Calculated properties

- TbNiAl (#189): r²SCAN resistivity rise at 300 K 0.36 % per K, resistivity at 77 K 8.1 μΩ cm, resistivity of 8nm wire along best of three axes at 300 K 32 μΩ cm, current weighted mean free path at 300 K 3.4 nm, Drude lifetime at 300 K 7.9 fs, electronic thermal conductivity by Wiedemann Franz at 300 K 16 W/(m K)
- CaMg<sub>2</sub> (#194): r²SCAN resistivity rise at 300 K 0.37 % per K, resistivity at 77 K 1.7 μΩ cm, resistivity of 8nm wire along best of three axes at 300 K 28 μΩ cm, current weighted mean free path at 300 K 14 nm, Drude lifetime at 300 K 22 fs, electronic thermal conductivity by Wiedemann Franz at 300 K 59 W/(m K)
- LaRh<sub>3</sub>Si<sub>2</sub> (#74): r²SCAN resistivity rise at 300 K 0.38 % per K, resistivity at 77 K 2.9 μΩ cm, resistivity of 8nm wire along best of three axes at 300 K 32 μΩ cm, current weighted mean free path at 300 K 24 nm, Drude lifetime at 300 K 37 fs, electronic thermal conductivity by Wiedemann Franz at 300 K 39 W/(m K)
- Hf<sub>2</sub>TlC MAX phase: r²SCAN resistivity rise at 300 K 0.38 % per K, resistivity at 77 K 1.9 μΩ cm, resistivity of 8nm wire along best of three axes at 300 K 19 μΩ cm, current weighted mean free path at 300 K 18 nm, Drude lifetime at 300 K 23 fs, electronic thermal conductivity by Wiedemann Franz at 300 K 62 W/(m K)
- SrSnP (#129): r²SCAN resistivity rise at 300 K 0.34 % per K, resistivity at 77 K 10 μΩ cm, resistivity of 8nm wire along best of three axes at 300 K 59 μΩ cm, current weighted mean free path at 300 K 5.8 nm, Drude lifetime at 300 K 6.2 fs, electronic thermal conductivity by Wiedemann Franz at 300 K 16 W/(m K)
- SrMg<sub>2</sub>Au (#63): PBEsol + spin-orbit coupling resistivity rise at 300 K 0.35 % per K, resistivity at 77 K 4.5 μΩ cm, resistivity of 8nm wire along best of three axes at 300 K 29 μΩ cm, current weighted mean free path at 300 K 9.1 nm, Drude lifetime at 300 K 15 fs, electronic thermal conductivity by Wiedemann Franz at 300 K 30 W/(m K)
- Zr6O (P-31m): r²SCAN resistivity rise at 300 K 0.36 % per K, resistivity at 77 K 8.8 μΩ cm, resistivity of 8nm wire along best of three axes at 300 K 41 μΩ cm, current weighted mean free path at 300 K 4.3 nm, Drude lifetime at 300 K 11 fs, electronic thermal conductivity by Wiedemann Franz at 300 K 14 W/(m K)
- Pd7Se4 (P21212): r²SCAN resistivity rise at 300 K 0.35 % per K, resistivity at 77 K 18 μΩ cm, resistivity of 8nm wire along best of three axes at 300 K 91 μΩ cm, current weighted mean free path at 300 K 3.3 nm, Drude lifetime at 300 K 9.9 fs, electronic thermal conductivity by Wiedemann Franz at 300 K 7.9 W/(m K)
- YSc<sub>4</sub>O (#63): r²SCAN resistivity rise at 300 K 0.36 % per K, resistivity at 77 K 18 μΩ cm, resistivity of 8nm wire along best of three axes at 300 K 87 μΩ cm, current weighted mean free path at 300 K 2.2 nm, Drude lifetime at 300 K 8.5 fs, electronic thermal conductivity by Wiedemann Franz at 300 K 6.5 W/(m K)
- CaScPt2 (P4/mmm): r²SCAN resistivity rise at 300 K 0.35 % per K, resistivity at 77 K 1.5 μΩ cm, resistivity of 8nm wire along best of three axes at 300 K 12 μΩ cm, current weighted mean free path at 300 K 15 nm, Drude lifetime at 300 K 17 fs, electronic thermal conductivity by Wiedemann Franz at 300 K 100 W/(m K)
- Sc3Se2S2 (C2/m): r²SCAN resistivity rise at 300 K 0.38 % per K, resistivity at 77 K 3.8 μΩ cm, resistivity of 8nm wire along best of three axes at 300 K 45 μΩ cm, current weighted mean free path at 300 K 8.8 nm, Drude lifetime at 300 K 15 fs, electronic thermal conductivity by Wiedemann Franz at 300 K 22 W/(m K)
- NiAs-type NiPo: PBEsol + spin-orbit coupling resistivity rise at 300 K 0.35 % per K, resistivity at 77 K 4.2 μΩ cm, resistivity of 8nm wire along best of three axes at 300 K 38 μΩ cm, current weighted mean free path at 300 K 6.2 nm, Drude lifetime at 300 K 9.9 fs, electronic thermal conductivity by Wiedemann Franz at 300 K 34 W/(m K)
- NdZn<sub>3</sub> (#62): r²SCAN resistivity rise at 300 K 0.35 % per K, resistivity at 77 K 15 μΩ cm, resistivity of 8nm wire along best of three axes at 300 K 89 μΩ cm, current weighted mean free path at 300 K 2.8 nm, Drude lifetime at 300 K 5.9 fs, electronic thermal conductivity by Wiedemann Franz at 300 K 9.7 W/(m K)
- Sc<sub>2</sub>RuSi<sub>2</sub> (#12): r²SCAN resistivity rise at 300 K 0.39 % per K, resistivity at 77 K 12 μΩ cm, resistivity of 8nm wire along best of three axes at 300 K 110 μΩ cm, current weighted mean free path at 300 K 3.5 nm, Drude lifetime at 300 K 11 fs, electronic thermal conductivity by Wiedemann Franz at 300 K 7.0 W/(m K)
- Ba3Nb4O12 (Im-3m): r²SCAN resistivity rise at 300 K 0.49 % per K, resistivity at 77 K 0.90 μΩ cm, resistivity of 8nm wire along best of three axes at 300 K 36 μΩ cm, current weighted mean free path at 300 K 12 nm, Drude lifetime at 300 K 20 fs, electronic thermal conductivity by Wiedemann Franz at 300 K 39 W/(m K)
- Y8Si11 (Imm2): r²SCAN resistivity rise at 300 K 0.38 % per K, resistivity at 77 K 7.1 μΩ cm, resistivity of 8nm wire along best of three axes at 300 K 49 μΩ cm, current weighted mean free path at 300 K 5.6 nm, Drude lifetime at 300 K 12 fs, electronic thermal conductivity by Wiedemann Franz at 300 K 13 W/(m K)